{"compound": "As3Se4", "space_group": "C2/m", "method": "r2SCAN+rVV10", "cell volume V (14 atoms) [Å³]": 324.0, "volume per atom [Å³]": 23.14}
{"compound": "GeSb2S7", "space_group": "P-1", "method": "r2SCAN+rVV10", "volume of the unit cell [Å³]": 601.2, "number of formula units Z": 2, "volume per atom [Å³]": 30.06}
{"compound": "HgMgTe2", "space_group": "R3m", "method": "DFT-LDA", "unit cell volume (hexagonal axes) [Å³]": 396.3, "number of formula units Z": 3}
{"compound": "vacancy-ordered double perovskite Rb2SnCl6", "method": "DFT (PBEsol)", "cell volume V [Å³]": 1021, "number of atoms in the cell": 36}
{"compound": "MgZn2-type CaCd2", "method": "r2SCAN+SOC", "volume of the conventional unit cell [Å³]": 298.6, "number of formula units Z": 4}
{"compound": "Be6Hg2MgZn3Te12", "space_group": "Cm", "method": "DFT (PBEsol)", "unit cell volume (48 atoms) [Å³]": 1262}
{"compound": "HfMoN2", "space_group": "P4/mmm", "method": "DFT-LDA", "volume of the conventional unit cell [Å³]": 41.65, "number of formula units Z": 1}
{"compound": "YGaF6", "space_group": "Fm-3m", "method": "HSE06 hybrid DFT", "volume of the unit cell (Z = 4) [Å³]": 535.6, "volume per atom [Å³]": 16.74}
{"compound": "Rh2CoGe", "space_group": "I4/mmm", "method": "DFT-LDA", "unit-cell volume [Å³]": 99.99, "number of formula units Z": 2}
{"compound": "Cs3K2CuSb2", "space_group": "C2/m", "method": "DFT (PBEsol)", "volume of the conventional unit cell (Z = 2) [Å³]": 617.7}
{"compound": "Y6CoRh", "space_group": "Pmn2_1", "method": "r2SCAN meta-GGA", "cell volume V (32 atoms) [Å³]": 858.2}
{"compound": "AgSn2Se2I", "space_group": "R3m", "method": "r2SCANh", "unit cell volume (hexagonal axes) [Å³]": 559.3, "number of atoms in the cell": 18}